Fe7Ge [C2/m, No. 12] was studied in r2SCAN+rVV10, where its formation energy equals -0.07 eV atom⁻¹.
Within r2SCAN, Ca4Pt2Au [R-3m, No. 166] is found to have a reflectance trough wavelength of 580 nm and a dip reflectance of 41 %.
An interstitial H atom (H_i) in MgCd3Te4 [Amm2, No. 38] (at the allowed chemical potentials that minimize its formation energy) was studied in r2SCAN+rVV10 with HSE06 band edges, where its energy of defect formation with the Fermi level at the gap centre equals 2.05 eV.
the R-3m Sb(01-15)/P4_2/mnm GeO2(100) interface, lattice match 2 was studied in r2SCAN+rVV10, where its shortest interatomic distance across the interface equals 2.79 Å and its interface dipole potential step ΔV equals -1.47 eV.
Ba3Ga2NbO9 [P-3m1, No. 164] was studied in r2SCAN, where its Curie point temperature equals 186 K, its mean-field transition temperature T_MF equals 329 K, its paramagnetic Curie temperature θ_p equals 329 K and its spin wave (SW) bandwidth W_SW equals 866 meV.
Rb2CrCl3F [Immm, No. 71] was studied in r2SCAN+U+rVV10, where its DOS effective mass m_d* of the conduction band equals 3.0 m₀, its CB effective density of states at 300 K equals 1.3e+20 cm⁻³, its energy offset of the next same-spin conduction band equals 1.77 eV, its effective hole mass equals 2.1 m₀, its m_h* (DOS) equals 8.0 m₀ and its valence band effective density of states N_v at 300 K equals 5.6e+20 cm⁻³.
AuInI4 [I-4, No. 82] was studied in r2SCAN, where its r2SCAN E_g w/o SOC equals 1.80 eV.
Pr2ThS5 [Pnma, No. 62] was studied in r2SCAN (remark: 4f levels left out), where its ΔE_hull equals 0.0 meV atom⁻¹, its ρ equals 5.83 g cm⁻³ and its formation energy per atom including spin-orbit coupling equals -2.359 eV atom⁻¹.
Cs3Na3As2 [R-3m, No. 166] was studied in SevenNet-l3i5 (machine-learned potential), where its atomic volume equals 41.4 Å³/atom.
La3Zn3SbSi2O14 [P321, No. 150] was studied in r2SCAN, where its shortest Si–O bond length equals 1.62 Å, its shortest Zn–O bond length equals 1.90 Å, its shortest Sb–O bond length equals 1.99 Å and its shortest La–O bond length equals 2.37 Å.
Within HSE06 with spin–orbit coupling, CrB-type vanadium monoboride [Cmcm, No. 63] is found to have a number density of carriers of each sign without doping at 300 K of 3e+21 cm⁻³, a number density of carriers of each sign without doping at 600 K of 3.1e+21 cm⁻³ and a number density of carriers of each sign without doping at 900 K of 3.2e+21 cm⁻³.
Within r2SCAN, YTiSi3 [P6_3/mmc, No. 194] is found to have a formation energy of -0.64 eV atom⁻¹.
V6RuIr [Amm2] was studied in r2SCAN, where its NN V–V separation equals 2.54 Å, its shortest V–Ir bond length equals 2.56 Å and its shortest V–Ru bond length equals 2.56 Å.
Within r2SCAN with HSE06 band edges, an Al substitutional on Sn (Al_Sn) in AgSnO(PO4) [C2/c, No. 15] (chemical potentials set by the host's decomposition products) (remark: further charges may be stable) is found to have a ΔE_f(q = -1) with the Fermi energy at the VBM of 2.12 eV.
La6GeSb2 [Amm2, No. 38] was studied in r2SCAN+rVV10, where its log-log slope of magnetic moment versus volume equals 1.64 and its modulus of hydrostatic compression equals 50.8 GPa.
Within DD-RSH-CAM, antisite Zr on the Sr sublattice (Zr_Sr) in Sr2ZrO4 [Pbam, No. 55] (remark: further charges may be stable) is found to have a (2+/+) charge transition level above the VBM of 5.73 eV, a (2+/+) charge transition level below the CBM of 0.82 eV, a (+/0) charge transition level above the VBM of 5.87 eV and a (+/0) charge transition level below the CBM of 0.68 eV.
La3CoBi [Pnma] was studied in r2SCAN+rVV10, where its density of states at the Fermi level equals 0.54 per eV per atom.
AlSiAsS [P3m1, No. 156] (at 300 kelvin) was studied in r2SCAN+rVV10, where its median free path ℓ of the phonons that carry heat equals 170 nm, its median heat-carrier speed equals 3.3 km/s and its median phonon lifetime (heat-carrying modes) equals 46 ps.
Cu3Au3Ta2Te8 [R3m] (temperature: 600, bands: hse06, carriers: holes, doping: 19) was studied in strained cells' stresses (r2SCAN), where its P-wave modulus M as provided to AMSET equals 57 GPa.
C2H8MgN2O4Te2 [P21/c] (at 8 GPa) was studied in r2SCAN+rVV10, where its calculated E_g (direct) equals 2.357 eV.
Within r2SCAN+rVV10, CaCoB [P4/nmm, No. 129] is found to have an average Bader volume of Ca of 17.6 Å³, an average Bader volume of Co of 11.9 Å³ and an average Bader volume of B of 21.2 Å³.
Within r2SCAN+rVV10, Ca4GeSe5 [I4] (at 300 K) is found to have an intragranular κ_lat along the a axis (grain size 100 nm) of 1.8 W/mK, a b-axis lattice thermal conductivity of a single 100 nm grain of 1.8 W/mK and a single-grain lattice thermal conductivity κ_l (c axis, 100 nm grain) of 1.9 W/mK.
Within r2SCAN, La3Ce2NpN6 [C2/m, No. 12] is found to have a DOS(E_F) (with SOC) of 0.49 per eV per atom.
Within HSE06, Sr2AsCl [R-3m] is found to have an atomic volume of 31.6 Å³/atom.